First-principles data

Ag4Br7Rb [#71] by r2SCAN+rVV10 -> mean atomic volume 27 Å^3/atom
AgBiOTe [#129], strained +1.5% in shear between [001] and [110] by SevenNet-l3i5 (machine-learned potential) (remark: doubtful: the differences between the cells may be largely numerical noise or rounding; without LO-TO splitting) -> highest-frequency Γ mode without LO–TO splitting 354 cm⁻¹
Ru7CoAl8 [Cmmm] by BEEF-vdW -> near-Fermi-level density of states (DOS, window half-width ≈ 0.4 eV) 0.741 states/eV per atom
LiNd2OsO6 [P21/c] by r²SCAN -> electric field gradient V_zz at Li -0.069 ×10²¹ V/m², η_Q(Li) 0.47, absolute value of the nuclear quadrupole coupling constant of lithium 0.066 MHz, highest nuclear quadrupole resonance frequency of lithium 0.034 MHz
AsBe2N3 [#36] by r2SCAN+rVV10 -> ΔE_f -0.8 eV per atom
Ir2S2Sc7 [#44] by r²SCAN -> intensity reflection coefficient at 450 nm 34 %, intensity reflection coefficient at 550 nm 40 %, intensity reflection coefficient at 633 nm 47 %, intensity reflection coefficient at 650 nm 47 %
O25Ta9V [#82], fluorine at the oxygen position (F_O), Wyckoff position 8g (0.18, 0.78, 0.01) by r2SCAN with HSE06 band edges (remark: further charges may be stable) -> zero-phonon transition energy for hole capture by the q = 0 defect 3.23 eV, relaxation energy E_rel (hole capture, initial charge 0) 0.92 eV, mean phonon energy of the q → q + 1 hole-capture transition with q = 0 94 meV, lower-bound estimate of the Huang–Rhys parameter S for hole trapping in charge state 0 9.7, classical hole capture barrier from the configuration coordinate diagram (initial charge 0) 1.46 eV, emission peak energy for radiative hole capture in charge state 0 2.31 eV
Ga2VZr [#62] by r²SCAN -> 4d-projected local density of states at the Fermi level per eV per zirconium atom 0.75, 3d-projected local density of states at the Fermi level per eV per vanadium atom 1.02, 4s-projected local density of states at the Fermi level per eV per gallium atom 0.015, 4p-projected local density of states at the Fermi level per eV per gallium atom 0.15
Ba2GeO4 (barium orthogermanate) [#70] by SevenNet-l3i5 (machine-learned potential) -> lowest zone-centre optic mode frequency (negative when imaginary) 48.10 cm⁻¹
AgCuGa2Se4 [#82], nitrogen at the selenium position (NSe) by HSE -> (0/−) charge transition level above the VBM 0.15 eV, (0/−) charge transition level below the CBM 1.16 eV
NiS4Y5 [#12] by r²SCAN -> ⟨V_Bader⟩(Y) 15.5 Å3, ⟨V_Bader⟩(Ni) 28.5 Å3, ⟨V_Bader⟩(S) 27.2 Å3
C10H14O [#36] by HSE -> calculated electronic band gap 5.2 eV